First-principles data

PBEsol run on Ti2TaHfSi4 (space group Pmmm, No. 47) finished: unit cell volume (8 atoms) = 121.7 Å³
r2SCAN+rVV10 run on Ru2MgO8 (space group P1, No. 1) finished: unit cell volume (Z = 1) = 179.0 Å³
PET-OMAD-S (machine-learned potential) run on Ni2CaP2 (space group I4/mmm, No. 139) finished: unit cell volume (Z = 2) = 138.3 Å³
r2SCAN run on NbMg2N3 (space group P-1, No. 2) finished: unit cell volume = 125.6 Å³, number of formula units Z = 2
r2SCAN+rVV10 run on scandium pyrosilicate (Sc2Si2O7) (space group P21/c, No. 14) finished: unit cell volume = 495.0 Å³, number of formula units Z = 4
PET-OMAD-S (machine-learned potential) run on Al5RhIr4 (space group P4/m, No. 83) finished: unit cell volume (10 atoms) = 133.0 Å³, volume per atom = 13.30 Å³
r2SCAN run on arcanite (dipotassium sulfate) finished: unit cell volume = 429.8 Å³, number of formula units Z = 4
PBEsol run on MgScIrGe (space group F-43m) finished: unit cell volume (16 atoms) = 251.9 Å³, volume per atom = 15.75 Å³
MACE-MPA-0 (machine-learned potential) run on IrRbAsO6 (space group P312, No. 149) finished: unit cell volume (9 atoms) = 145.8 Å³
PW91 run on TaSi3C4 (space group P3m1) finished: unit cell volume (Z = 2) = 183.1 Å³
PET-MAD-S 1.6 (machine-learned potential) run on RbCdIrI4Cl2 (space group C2) finished: unit cell volume (18 atoms) = 671.2 Å³
r2SCAN run on WMoBaK2O8 (space group R3m, No. 160) finished: unit cell volume (hexagonal axes) = 671.6 Å³, number of atoms in the cell = 39, volume per atom = 17.22 Å³
r2SCAN+D3(BJ)-ATM run on Ga2Al2In3P2As5 (space group Cm, No. 8) finished: unit cell volume (Z = 2) = 674.6 Å³
rVV10 run on trippkeite copper(II) metaarsenite finished: unit cell volume (28 atoms) = 431.2 Å³
PBE run on Ti4NbHf3Si8 (space group Pmm2, No. 25) finished: unit cell volume (Z = 1) = 254.5 Å³, volume per atom = 15.90 Å³
SOGGA11 run on AlCuAgIr (space group F-43m, No. 216) finished: unit cell volume (Z = 4) = 232.2 Å³
PBEsol run on AlB2-type TiB2 (space group P6/mmm) finished: unit cell volume (Z = 1) = 25.15 Å³
r2SCANh run on lanthanum zirconium oxide pyrochlore finished: unit cell volume = 1258 Å³, number of atoms in the cell = 88
r2SCAN run on full-Heusler Pd2LiGe finished: unit cell volume (Z = 4) = 219.9 Å³
MACE-MPA-0+D3(BJ) (machine-learned potential) run on Zn5MgHg2S4Te4 (space group P1, No. 1) finished: unit cell volume = 408.5 Å³, number of formula units Z = 1, volume per atom = 25.53 Å³
r2SCAN run on LaNi5Si3 (space group Cmcm) finished: unit cell volume = 501.8 Å³, number of formula units Z = 4
MACE-MPA-0+D3(BJ) (machine-learned potential) run on wurtzite AlN (space group P63mc) finished: unit cell volume = 41.68 Å³, number of formula units Z = 2, volume per atom = 10.42 Å³
MACE-MPA-0 (machine-learned potential) run on Ga3Co2La3 (space group C2/m, No. 12) finished: unit cell volume (16 atoms) = 348.5 Å³
BLYP run on Cs2TeI6 (space group Fm-3m) finished: unit cell volume (Z = 4) = 2018 Å³
PBEsol run on Nb6AlSnC2 (space group Fm-3m) finished: unit cell volume = 631.4 Å³, number of formula units Z = 4, volume per atom = 15.78 Å³
r2SCAN run on Rh5La (space group P6/mmm, No. 191) finished: unit cell volume = 103.6 Å³, number of formula units Z = 1, volume per atom = 17.26 Å³
PET-OMAD-S (machine-learned potential) run on CsKNa2Hg4P4 (space group I4mm) finished: unit cell volume = 628.2 Å³, number of formula units Z = 2, volume per atom = 26.17 Å³
r2SCAN run on Ga2Se5 (space group I4/m, No. 87) finished: unit cell volume (14 atoms) = 354.8 Å³, volume per atom = 25.34 Å³
PET-OMat-S (machine-learned potential) run on Ir2NbTiCa (space group I-4m2, No. 119) finished: unit cell volume = 203.5 Å³, number of atoms in the cell = 10
r2SCAN+rVV10 run on Bi2In6Mg (space group C2/c, No. 15) finished: unit cell volume (36 atoms) = 976.7 Å³, volume per atom = 27.13 Å³
vdW-DF2 run on InIr3V2 (space group P4/mmm, No. 123) finished: unit cell volume (Z = 1) = 97.65 Å³
SevenNet-l3i5 (machine-learned potential) run on NiPtFe (space group P3m1, No. 156) finished: unit cell volume (Z = 1) = 37.94 Å³